| Crystal | Symmetry | Theory | Result |
|---|---|---|---|
| Ga3Se4 | Pnma | r2SCAN+rVV10 | unit cell volume (Z = 8) 1430 Å³ |
| CdCu2GeO4 | #164 | PBE+D3(BJ) | unit cell volume 93.46 Å³; number of atoms in the cell 8 |
| Zn5MgO6 | #156 | PBE | unit cell volume 147.7 Å³; number of formula units Z 1 |
| orthorhombic Ca2Si | - | r2SCAN | unit cell volume 330.4 Å³; number of atoms in the cell 12 |